Calculated properties

formula, space group, theory, sum of the 0 K compliance matrix elements S11 and S12 [1/TPa], elastic compliance S13 at 0 K [1/TPa], elastic compliance S33 at 0 K [1/TPa]
omega-Ti, -, r²SCAN, 7.44, -2.29, 5.54
Y₅Si₃, P6₃/mcm, r²SCAN, 5.11, -1.44, 9.18